crystal & method & energy above the convex hull [meV per atom] & atomisation energy per atom [eV atom⁻¹] & electronic DOS g(E$_{F}$) [per eV per atom] & bare linear specific-heat coefficient γ$_{b}$ [mJ/(mol K²)] & density ρ [g/cm^3] & ΔH$_{f}$ (incl. SOC) [eV atom⁻¹] \\
\hline
CsCl-type AuGd & r2SCAN & 38 & 4.57 & 0.53 & 2.50 & 12.4 & -0.865 \\